Calculated properties

- InGa4AlSb6 in P3m1: r2SCAN meta-GGA lowest optical phonon frequency at Γ (imaginary shown as negative) 27.03 cm^-1, direction-averaged lattice contribution to the thermal conductivity at 300 K 14.92 W/(m·K), lattice thermal conductivity κ_⊥ (normal to c) at 300 K 17.40 W/(m·K), isotropic average of the lattice thermal conductivity tensor at 300 K in the absence of isotopic disorder 15.14 W/(m·K)
- Cu2Mg7O9 in P-1: r2SCAN meta-GGA E(VB) − E(VB−1) in the spin channel of the valence-band maximum 0.50 eV
- LiSrLa3FeO8 in Amm2: r2SCAN+U number of electrons in occupied 2p states per O atom 4.9, occupied O 2p band center relative to the valence band maximum -1.93 eV
- germanium disulfide (GeS2) in P42/nmc, Cl_S center: r2SCAN+rVV10 with HSE06 band edges (+1/0) thermodynamic transition level above the valence band edge 1.33 eV, (+1/0) thermodynamic transition level below the conduction band edge 0.93 eV, (0/−1) thermodynamic transition level above the valence band edge 1.62 eV, (0/−1) thermodynamic transition level below the conduction band edge 0.64 eV
- Mo2GaC(0001)/CoCr2O4(111): r2SCAN+rVV10 closest atomic contact across the interface 2.03 Å, interface dipole potential 0.326 eV
- CuGeF4 in C2/c, P = 9 GPa: r2SCAN meta-GGA largest local spin magnetic moment μ_spin 0.753 μB
- monolayer PtTe2 on Al(110): r2SCAN+rVV10 unrelaxed W_sep 0.842 J/m^2, vertical separation d_z at the interface 2.521 Å, WF of the contact 4.176 eV
- Cs2VBr5Cl in Fmm2: r2SCAN+U+rVV10 effective valence band density of states (300 K) 1.1e+20 per cm³, E(VB) − E(VB−1) in the spin channel of the valence-band maximum 0.02 eV, energy separation between the spin-up and spin-down valence-band maxima 0.00 eV
- KOsCl6 in C2/c: r2SCAN+rVV10 mean local plus induced spin moment per Os atom 3 μB
- SrCu2S2 in I41/amd: r2SCAN meta-GGA energy separation between the two highest valence bands 0.00 eV
- CaNiCuSi in P-6m2: PET-OMat-S (machine-learned potential) V/N 17 A^3/atom
- ScTaB3 in Cmcm: r2SCAN meta-GGA B_0 241 GPa
- LaFe4Sb12 in Im-3: vdW-DF2 V/N 26 A^3/atom
- ZrTiC in P-62m: GGA-PBEsol E_f -0.4 eV/atom
- V4AlSnC2 in P-6m2: r2SCAN meta-GGA orbital-resolved DOS at E_F for V 3d (eV⁻¹ per V atom) 0.91, orbital-resolved DOS at E_F for Al 3p (eV⁻¹ per Al atom) 0.083, orbital-resolved DOS at E_F for Sn 5s (eV⁻¹ per Sn atom) 0.025, orbital-resolved DOS at E_F for Sn 5p (eV⁻¹ per Sn atom) 0.14, orbital-resolved DOS at E_F for C 2p (eV⁻¹ per C atom) 0.046
- β-barium orthotitanate, Cl_O center, Wyckoff position 4e at (0.14, 0.68, 0.64): HSE06 hybrid DFT (remark: further charges may be stable) ZPL for capture of a valence-band hole (initial charge state 0) 4.29 eV, reorganisation energy λ for hole capture by a centre of charge 0 1.38 eV, average phonon energy for hole capture in charge state 0 56 meV, classical barrier for nonradiative hole capture in charge state 0 1.53 eV, peak emission energy E_em for hole capture at charge 0 (if radiative) 2.90 eV, free-to-bound emission linewidth at 300 K (hole capture in charge state 0) 0.73 eV